Task: estimate the DFT-PBEsol result for Cd3Mg3S2Se4 [#156].
Answer: unit cell volume (Z = 1) 311.7 Å³ and volume per atom 25.98 Å³